Computed values

| formula | symmetry | theory | formation energy [eV/atom] |
|---|---|---|---|
| Zn3MgSeTe3 | Amm2, orthorhombic | PBEsol | -0.52 |